DFT results

Ti6PtZn (space group Pm-3), temperature: 300 / PBEsol / τ_4ph⁻¹/τ_tot⁻¹ of heat-carrying modes (300 K, BTE, PBEsol) 5.3 % / PBEsol BTE phonon MFP at 50% thermal conductivity accumulation at 300 K 20.9 nm